W19AgTe6Se32 (R3) was studied in r²SCAN+rVV10, where its total magnetic moment equals 0.00 μB per formula unit.
Within r²SCAN, MnNb11Si24 (C222) (remark: the magnetic order is undecided) is found to have a magnetic moment of 2.07 μB per formula unit.
Within LAK, Heusler Co2MnSi is found to have a total magnetic moment per formula unit of 5.00 μB.
VCrCs2Br6 (I4/mmm) was studied in r²SCAN+U+rVV10, where its magnetic moment equals 0.00 μB/formula unit.
Within B3LYP, cubic Laves phase Pt2Gd (remark: in its own antiferromagnetic order) is found to have a magnetic moment of 0.00 μB/formula unit.
Within r²SCAN, FeBaF5 (Cm) is found to have a total spin moment of 0.00 μB/formula unit.
In3Pd (I-4) was studied in r²SCAN, where its net magnetic moment equals 0.00 μB per formula unit.
Within r²SCAN+U+rVV10, FeSr2O3I (I4mm) is found to have a magnetic moment per formula unit of 0.00 μB.
Within r²SCAN, VNi2P2O9 (I4cm) (remark: another spin order may be lower) is found to have a total magnetic moment of 3.00 μB/formula unit.
Ag3MnCl7 (Cm) was studied in r²SCAN+U+rVV10, where its net magnetic moment equals 3.01 μB per formula unit.
Bi3LaO4S2 (C2/m) was studied in r²SCAN, where its magnetic moment per formula unit equals 0.00 μB.
Within r²SCAN, Cs3CuSiTe4 (P21/c) is found to have a net moment per formula unit of 0.00 μB.